Computed values

According to r²SCAN+D3(BJ), C6H9GaF3NO (#14) (remark: doubtful: two programs disagree under rVV10) has a b-axis lattice constant of 7.549 angstrom and a c-axis lattice parameter of 13.79 angstrom.